DFT results

We ran LDA on Hf2InZn (No. 123) (remark: doubtful) and found that its mean carrier speed at the Fermi energy is 3.079 10⁵ m/s.